Calculated properties

1. half-Heusler CoHfSb (space group F-43m, no. 216): r2SCAN+D4 isotropic shear modulus 93.2 GPa, isotropic Young's modulus 233 GPa, isotropic Poisson's ratio 0.251, elastic constant C11 307 GPa, elastic constant C12 80.5 GPa, elastic constant C13 80.5 GPa; vs lab value: Young's modulus 192 GPa (half-Heusler, polycrystal, spark plasma sintered, PEM)
2. zinc-blende SiC: rVV10 isotropic shear modulus 189 GPa, isotropic Young's modulus 434 GPa, isotropic Poisson's ratio 0.148, elastic constant C11 382 GPa, elastic constant C12 117 GPa, elastic constant C13 117 GPa; vs lab value: shear modulus 168 GPa (β, single crystal, unrelaxed, resolved on {111}<110> slip system, from measured elastic constants), Young's modulus 470 GPa (sphalerite), Poisson's ratio 0.19 (β), C11 390 GPa (cubic), C12 142 GPa (cubic)
3. γ-CuBr (space group F-43m): rev-vdW-DF2 isotropic shear modulus 10.3 GPa, isotropic Young's modulus 28.9 GPa, isotropic Poisson's ratio 0.399, elastic constant C11 55.0 GPa, elastic constant C12 43.9 GPa, elastic constant C13 43.9 GPa; vs lab value: C11 43.5 GPa, C12 34.9 GPa
4. tephroite (Mn2SiO4): BEEF-vdW isotropic shear modulus 41.4 GPa, isotropic Young's modulus 110 GPa, isotropic Poisson's ratio 0.331, elastic constant C11 138 GPa, elastic constant C12 79.1 GPa, elastic constant C13 71.0 GPa; vs lab value: shear modulus 54.6 GPa (olivine, single crystal, 298 K, Hill average of single-crystal constants, resonance), Poisson's ratio 0.315 (300 K, isotropic, derived from measured elastic moduli)